Simulation summary

r2SCAN + spin-orbit coupling run on ordered BaTe0.75Se0.25 (space group Cmmm, no. 65) finished: undoped Seebeck coefficient (900 K) = -391 μV/K
r2SCAN + spin-orbit coupling run on SrYCuTe3 (space group Cmcm) (remark: The undoped crystal's own electrons and holes change the coefficient by 10 μV/K or more up to 10¹⁹ per cm³ at 900 K, and the second set's often at heavier doping and lower temperature too. Those values hang on the gap, and on giving electrons and holes the same relaxation time. r2SCAN usually makes a gap too narrow. HSE06 gives these bands a gap of 0.97 eV) finished: undoped Seebeck coefficient (600 K) = 3 μV/K, undoped Seebeck coefficient (900 K) = -19 μV/K
HSE06 + spin-orbit coupling run on SrCaZnAsP (space group Cmc21, no. 36) finished: undoped Seebeck coefficient (a, 900 K) = -477 μV/K, undoped Seebeck coefficient (b, 900 K) = 234 μV/K, undoped Seebeck coefficient (c, 900 K) = 144 μV/K
HSE06 + spin-orbit coupling run on AuN2Te (space group P-1) finished: undoped Seebeck coefficient (best conducting, 600 K) = -311 μV/K, undoped Seebeck coefficient (best conducting, 900 K) = -254 μV/K, undoped Seebeck coefficient (second, 600 K) = 550 μV/K, undoped Seebeck coefficient (second, 900 K) = 414 μV/K
r2SCAN + spin-orbit coupling run on HfGeTe (space group P4/nmm, no. 129) (remark: The undoped crystal's own electrons and holes change the coefficient by 10 μV/K or more up to 10²¹ per cm³ at 300 K, up to 10²¹ at 600 K and up to 10²¹ at 900 K, and the second set's often at heavier doping and lower temperature too. Those values, of which some even have their sign reversed, hang on the overlap, and on giving electrons and holes the same relaxation time. r2SCAN can close a real gap. HSE06 gives these bands no gap) finished: undoped Seebeck coefficient (a, 300 K) = -3 μV/K, undoped Seebeck coefficient (a, 600 K) = -4 μV/K, undoped Seebeck coefficient (a, 900 K) = 0 μV/K, undoped Seebeck coefficient (c, 300 K) = -13 μV/K, undoped Seebeck coefficient (c, 600 K) = -24 μV/K, undoped Seebeck coefficient (c, 900 K) = -27 μV/K
r2SCAN + spin-orbit coupling run on SrAg2SiSe4 (space group I222) (remark: The undoped crystal's own electrons and holes change the coefficient by 10 μV/K or more up to 10¹⁸ per cm³ at 900 K, and the second set's often at heavier doping and lower temperature too. Those values hang on the gap, and on giving electrons and holes the same relaxation time. r2SCAN usually makes a gap too narrow. HSE06 gives these bands a gap of 0.97 eV) finished: undoped Seebeck coefficient (c, 300 K) = -248 μV/K, undoped Seebeck coefficient (c, 600 K) = -129 μV/K, undoped Seebeck coefficient (c, 900 K) = -92 μV/K
HSE06 + spin-orbit coupling run on ordered Ge0.25Si0.75 (space group P-4m2, no. 115) finished: undoped Seebeck coefficient (a, 600 K) = 246 μV/K, undoped Seebeck coefficient (a, 900 K) = 144 μV/K, undoped Seebeck coefficient (c, 600 K) = -111 μV/K, undoped Seebeck coefficient (c, 900 K) = -27 μV/K
HSE06 + spin-orbit coupling run on BaP2 (space group P21/c, no. 14) finished: undoped Seebeck coefficient (best conducting, 600 K) = -471 μV/K, undoped Seebeck coefficient (best conducting, 900 K) = -283 μV/K, undoped Seebeck coefficient (second, 600 K) = -446 μV/K, undoped Seebeck coefficient (second, 900 K) = -346 μV/K, undoped Seebeck coefficient (third, 600 K) = -133 μV/K, undoped Seebeck coefficient (third, 900 K) = -137 μV/K
r2SCAN + spin-orbit coupling run on Ag2GeSeS2 (space group Cmc21, no. 36) (remark: The undoped crystal's own electrons and holes change the coefficient by 10 μV/K or more up to 10¹⁹ per cm³ at 900 K, and the second set's often at heavier doping and lower temperature too. Those values hang on the gap, and on giving electrons and holes the same relaxation time. r2SCAN usually makes a gap too narrow. HSE06 gives these bands a gap of 1.45 eV) finished: undoped Seebeck coefficient (600 K) = -483 μV/K, undoped Seebeck coefficient (900 K) = -329 μV/K
r2SCAN + spin-orbit coupling run on ZnSnP14 (space group Pnma, no. 62) (remark: The undoped crystal's own electrons and holes change the coefficient by 10 μV/K or more up to 10¹⁸ per cm³ at 900 K, and the second set's often at heavier doping and lower temperature too. Those values hang on the gap, and on giving electrons and holes the same relaxation time. r2SCAN usually makes a gap too narrow. In the DFT code and without spin-orbit coupling, HSE06 gives these bands a gap of 1.88 eV) finished: undoped Seebeck coefficient (a, 900 K) = -9 μV/K, undoped Seebeck coefficient (b, 900 K) = -576 μV/K, undoped Seebeck coefficient (c, 900 K) = -164 μV/K
HSE06 + spin-orbit coupling run on La2PtO4 (space group Cmce, no. 64) finished: undoped Seebeck coefficient (900 K) = -509 μV/K
HSE06 + spin-orbit coupling run on silver monoxide (space group I41/a, no. 88) finished: undoped Seebeck coefficient (600 K) = -177 μV/K, undoped Seebeck coefficient (900 K) = -99 μV/K